When Ni9GaAl2 [P4/mmm, no. 123] is calculated with DFT-r2SCAN, the total magnetic moment per atom is 0.23 Bohr magnetons per atom.
When TlInS2 [C2/c, no. 15] is calculated with r2SCAN+rVV10, the distance between the nearest indium and sulfur atoms is 2.45 Å and the distance between the nearest thallium and sulfur atoms is 3.19 Å.
We ran DFT-r2SCAN on BaZnSn [P63/mmc] and found that its worst-axis resistivity scaling figure of merit ρ0 × λ is 200 ×10⁻¹⁶ Ω m².
When the (010) surface of CaAlB3O7 [Cmme] (ending in BO over 2 O, from the bulk band edges) is calculated with DFT-HSE06, the CBM depth below vacuum is 2.10 eV.
We ran r2SCAN+rVV10 on the (10-1) surface of C8H8Br2CoN2S2 [C2/c] (ending in Br over 2 H) and found that its isotropic part of the surface stress tensor (positive for tension) is 0.1 N/m.
We ran HSE06 with spin–orbit coupling on valence-band holes in Mg3V2O8 [Cmce, no. 64] and found that its thermoelectric power at 600 K and a carrier density of 1e+18 cm⁻³ is 747 uV/K, its thermoelectric power at 600 K and a carrier density of 1e+19 cm⁻³ is 548 uV/K, its thermoelectric power at 600 K and a carrier density of 1e+20 cm⁻³ is 351 uV/K and its thermoelectric power at 600 K and a carrier density of 1e+21 cm⁻³ is 164 uV/K.
We ran DFT-r2SCAN on Sr4MgFe2O6S2 [P-4m2, no. 115] (at 600 kelvin) and found that its lattice thermal conductivity along the a axis within a single 100 nm grain is 2.6 W/(m K), its lattice thermal conductivity κL of an individual 100 nm crystallite along the b axis is 2.6 W/(m K) and its grain-interior phonon thermal conductivity parallel to c at 100 nm grain size is 1.0 W/(m K).
We ran WC on ScInS2 [R-3m] and found that its minimum optical phonon frequency ω_min at the Γ point (imaginary modes negative) is 61.62 1/cm.